Calculated properties

Crystal	Symmetry	Theory	DOS at the Fermi level [per eV per atom]
Ca$_6$In$_5$Zn	#65	DFT (r2SCAN)	0.43
Al$_3$La$_2$Ni$_2$	#12	DFT (r2SCAN)	0.69
In$_4$Mo	#229	DFT (r2SCAN)	0.067
Pd$_2$Sc$_3$Y$_2$	#12	DFT (r2SCAN)	0.92
Cs4Ce3AgS8	R-3m, #166	r²SCAN+rVV10	0.92
AgLaSr$_2$	#99	DFT (r2SCAN)	0.80
Ca$_2$GeNi$_3$	#194	DFT (r2SCAN)	0.67
Ca$_5$Ge$_6$Pd$_6$	#229	DFT (r2SCAN)	0.30
Al$_2$Co$_2$IrMn$_2$Ni	#115	DFT (r2SCAN)	0.28
VAl12	Im-3	DFT (r2SCAN)	0.43
indium metal	#70	DFT (r2SCAN)	0.41